Calculated properties

At the PET-OMAD-S (machine-learned potential) level, Mo3WTi2C6 (molybdenum tungsten titanium carbide) (P-3m1, No. 164) shows a cell volume V of 120.9 Å³ and a number of formula units Z of 1.

At the r2SCAN+rVV10 level, γ′-V2O5 shows a cell volume V (Z = 4) of 366.8 Å³.

According to HSE06+D3, Sr(OH)2 (Pnma, No. 62) has a cell volume V (20 atoms) of 225.0 Å³.

According to r2SCAN+rVV10, Na3PaTi2Te6 (sodium protactinium titanium telluride) (C2/m, No. 12) has a cell volume V (24 atoms) of 674.2 Å³.

At the r2SCAN meta-GGA level, LiAuSn intermetallic (F-43m, No. 216) shows a cell volume V (12 atoms) of 253.3 Å³ and a volume per atom of 21.11 Å³.

At the MACE-MPA-0 (machine-learned potential) level, Ta3Hf2C5 (Cm) shows a cell volume V (Z = 2) of 245.9 Å³.

At the PET-MAD-S 1.6 (machine-learned potential) level, ScAuZn intermetallic (P63/mmc, No. 194) shows a cell volume V (6 atoms) of 106.8 Å³.

According to r2SCAN+U, Ni2PaO6 (nickel protactinium oxide) (C2/m, No. 12) has a cell volume V (Z = 2) of 205.0 Å³ and a volume per atom of 11.39 Å³.

According to r2SCAN meta-GGA, Ti3AsN (Cmcm, No. 63) has a cell volume V of 265.0 Å³, a number of formula units Z of 4 and a volume per atom of 13.25 Å³.

At the r2SCAN+U level, MgFeVO4 (Imma) shows a cell volume V (28 atoms) of 297.4 Å³.

At the MACE-MPA-0 (machine-learned potential) level, Cu10AlIn intermetallic (P-62m, No. 189) shows a cell volume V of 155.2 Å³ and a number of formula units Z of 1.

At the GGA-PBEsol level, Ba3SrNb2O9 (barium strontium niobium oxide) (P-3m1, No. 164) shows a cell volume V of 232.4 Å³, a number of formula units Z of 1 and a volume per atom of 15.49 Å³.

At the r2SCAN+rVV10 level, CsCuTe3 (cesium copper telluride) (C2/c, No. 15) shows a cell volume V (20 atoms) of 704.2 Å³.

According to GGA-PBEsol, VN (vanadium nitride) (P63/mmc, No. 194) has a cell volume V of 33.65 Å³, a number of atoms in the cell of 4 and a volume per atom of 8.413 Å³.

According to r2SCAN meta-GGA, TaNSe (Pmmn, No. 59) has a cell volume V of 116.5 Å³ and a number of formula units Z of 2.

At the PBEsol+D3(BJ) level, Sb2S2Se (R3m, No. 160) shows a cell volume V (hexagonal axes) of 348.7 Å³ and a number of formula units Z of 3.

According to rVV10, TaW2S2Se4 (P3m1, No. 156) has a cell volume V (Z = 1) of 192.3 Å³.

According to r2SCAN+D4, PtIBr (R-3, No. 148) has a cell volume V (hexagonal axes) of 1653 Å³ and a number of formula units Z of 18.

At the GGA-PBEsol level, CoCu2Al intermetallic (R-3m, No. 166) shows a cell volume V (hexagonal axes) of 143.7 Å³, a number of formula units Z of 3 and a volume per atom of 11.98 Å³.

According to GGA-PBEsol, Cs2KRbSe6 (cesium potassium rubidium selenide) (Cm, No. 8) has a cell volume V of 667.4 Å³ and a number of formula units Z of 2.

At the GGA-PBE level, VNi3GeSi3 (Pm, No. 6) shows a cell volume V (8 atoms) of 103.4 Å³.

At the SevenNet-0 (machine-learned potential) level, Zr2RuNiBi2 intermetallic (I-42d, No. 122) shows a cell volume V of 521.9 Å³ and a number of formula units Z of 4.

According to r2SCAN meta-GGA, SrW3 intermetallic (P-3m1, No. 164) has a cell volume V of 2162 Å³ and a number of formula units Z of 20.

At the SCAN level, HgZnTe2 (mercury zinc telluride) (P-4m2, No. 115) shows a cell volume V of 124.2 Å³ and a number of formula units Z of 1.

At the r2SCAN+rVV10 level, AgCuPtS2 (silver copper platinum sulfide) (Cmc21, No. 36) shows a cell volume V of 367.0 Å³ and a number of atoms in the cell of 20.

According to r2SCAN meta-GGA, Pd3Cd (Pm-3m) has a cell volume V of 63.81 Å³ and a number of atoms in the cell of 4.

At the SevenNet-0 (machine-learned potential) level, LaTiO3 (lanthanum titanium oxide) (P3m1, No. 156) shows a cell volume V (5 atoms) of 66.36 Å³ and a volume per atom of 13.27 Å³.

According to r2SCAN meta-GGA, Sr3BiN (strontium bismuth nitride) (Pm-3m, No. 221) has a cell volume V of 142.5 Å³ and a number of formula units Z of 1.

According to GGA-PBEsol, HgZn3SeTe3 (P3m1, No. 156) has a cell volume V (8 atoms) of 224.4 Å³.

According to r2SCAN+rVV10, VTe2 (vanadium telluride) (Pnnm, No. 58) has a cell volume V (6 atoms) of 157.0 Å³.

At the GGA-PBE level, InNaO (indium sodium oxide) (P4/mmm, No. 123) shows a cell volume V of 53.25 Å³, a number of atoms in the cell of 3 and a volume per atom of 17.75 Å³.

At the rVV10 level, ScNi2 intermetallic (Fd-3m, No. 227) shows a cell volume V (Z = 8) of 333.4 Å³ and a volume per atom of 13.89 Å³.